DFT results

r²SCAN+rVV10 gives a Co (0001)/B-terminated aluminium diboride-type VB2 (0001) stack an interfacial distance of 1.68 angstrom.

r²SCAN+rVV10 gives a Rh (111)/X1 oxyorthosilicate-type La2SiO5 (100) stack an interfacial distance of 2.29 angstrom.

r²SCAN+rVV10 predicts that a TiAl (101)/HfO2 (110) (polar orthorhombic hafnia type) stack has an interfacial distance of 1.13 angstrom.

r²SCAN+rVV10 gives a Pt (001)/Li-terminated γ-LiAlO2-type LiAlO2 (101) stack an interfacial distance of 1.83 angstrom.